GdOs2Al2B [P4/mmm]; r2SCAN; L*: 70; CIELAB a*: 3; b*: 8; metric chroma C*ab: 9
Zr₂VZn [P4/mmm]; r2SCAN; L*: 75; CIELAB a*: 1; b*: 1; metric chroma C*ab: 1
Ta2NiRu [I4/mmm]; r2SCAN; L*: 82; CIELAB a*: -1; b*: 1; metric chroma C*ab: 2
CaMgSn [Pnma]; r2SCAN; L*: 81; CIELAB a*: -5; b*: 0.00; metric chroma C*ab: 5